First-principles data

- P31c Si3N4(10-10) on I-4 Cu2ZnSnSe4(001): r2SCAN+rVV10 work of separation 1.61 J/m², shortest distance across 1.89 Å, interface dipole -0.63 eV
- orthorhombic Bi₂Al₄O₉(001) with a tetragonal Ba₂OTe(001) overlayer: r2SCAN+rVV10 work of separation 0.34 J/m², shortest distance across 2.78 Å, interface dipole 0.00 eV